HSE gives tetragonal Ba2Mo2NO5 (space group P4/mmm, no. 123) a cell volume (Z = 1) of 129.4 Å³.